Simulation summary

Task: estimate the r²SCAN+D3(BJ) result for WMoS2Se2 in Cm.
Answer: unit cell volume 229.2 Å³, number of formula units Z 2 and volume per atom 19.10 Å³

Task: estimate the r²SCAN+rVV10 result for TiO(NO3)2 in C2/m.
Answer: cell volume V (40 atoms) 493.2 Å³ and volume per atom 12.33 Å³

Q: What does CHGNet 0.3.0 (machine-learned potential) give for BaCdBiF in P4/nmm (remark: doubtful: it relaxed to a cell whose proportions differ from the given one's by over 8%)?
A: The volume of the conventional unit cell (Z = 2) is 228.6 Å³.

Task: estimate the r²SCAN result for CaPd3 in Pm-3m.
Answer: cell volume V (4 atoms) 68.32 Å³ and volume per atom 17.08 Å³

Q: What does PBEsol give for Ca2Li3 in P-3m1?
A: The volume of the conventional unit cell (Z = 1) is 150.4 Å³.

Task: estimate the Stillinger-Weber (force field) result for HgZnS2 in P6_3mc.
Answer: conventional cell volume (16 atoms) 357.0 Å³

Task: estimate the r²SCAN result for RbK2Ag3C6 in C2/m.
Answer: unit cell volume (Z = 2) 598.1 Å³

Task: estimate the HSE06 result for fct FePt.
Answer: unit cell volume 28.34 Å³ and number of formula units Z 1

Task: estimate the EAM (force field) result for NiPdAl2Pb2 in P-4m2.
Answer: unit cell volume 136.2 Å³ and number of formula units Z 1

Task: estimate the r²SCAN+rVV10 result for Na3Pm2TmSe6 in C2/m.
Answer: cell volume V (Z = 2) 618.5 Å³

Q: What does RPBE+U give for CoO in P4_2/mmc (remark: doubtful)?
A: The unit-cell volume (Z = 2) is 49.30 Å³.

Q: What does SevenNet-0 (machine-learned potential) give for Mg4CeNdSi4 in I4/mmm?
A: The volume of the conventional unit cell is 418.4 Å³ and the number of formula units Z is 2.

Task: estimate the PBEsol result for RuNi2Al in Fm-3m.
Answer: cell volume 192.1 Å³ and number of formula units Z 4

Q: What does r²SCAN+D3(BJ)+SOC give for AlBNP in P-6m2?
A: The cell volume V is 59.02 Å³ and the number of atoms in the cell is 4.

Q: What does SevenNet-l3i5 (machine-learned potential) give for LaScPd5PtSi in Cm?
A: The conventional cell volume is 322.8 Å³ and the number of formula units Z is 2.

Task: estimate the r²SCAN result for Na7LuSeS in R-3m.
Answer: cell volume (hexagonal axes, 60 atoms) 1991 Å³